{"formula": "V2CAs", "sg": "P63/mmc", "xc": "DFT (r2SCAN)", "shear modulus [GPa]": 130, "Young's modulus [GPa]": 324, "Poisson ratio": 0.25, "density [g/cm³]": 6.66, "hydrostatic bulk modulus [GPa]": 215, "universal anisotropy index": 0.32, "expt.": "density 6.63 g/cm³ (theoretical density from lattice parameters)"}
{"formula": "LaLu2O4", "sg": "Cmcm", "xc": "SevenNet-0 (machine-learned potential)", "bulk modulus [GPa]": 128}
{"formula": "AlCo₇", "sg": "No. 225", "case": "uniaxial [001] strain of -1.5%", "xc": "DFT (PBEsol)", "remark": "without LO-TO splitting", "top optical phonon [cm⁻¹]": 391}
{"formula": "InCaF₅", "sg": "No. 15", "xc": "DFT (r2SCAN)", "quadrupole coupling size (In) [MHz]": 198, "highest NQR line (In) [MHz]": 32.1}
{"formula": "Nb₃ZrC₂N₂", "sg": "No. 123", "xc": "PET-OMat-S (machine-learned potential)", "remark": "without LO-TO splitting", "top optical phonon [cm⁻¹]": 608}
{"formula": "MgCdHg3Te5", "sg": "Imm2", "case": "(010) surface, 4.6 Å film", "xc": "DFT (PBEsol)", "surface energy [J/m²]": 0.2}
{"formula": "orthorhombic ScGe₂ (010)/cubic Cu₃TaS₄ (100) junction", "xc": "r2SCAN+rVV10", "shortest distance across [Å]": 2.31}
{"formula": "K2MoI4O14", "sg": "C2/c", "xc": "r2SCAN with spin–orbit coupling", "valence spin splitting [meV]": 0.00, "valence spin splitting coefficient α [eV Å]": 0.00, "conduction spin splitting [meV]": 0.00, "conduction spin splitting coefficient α [eV Å]": 0.00}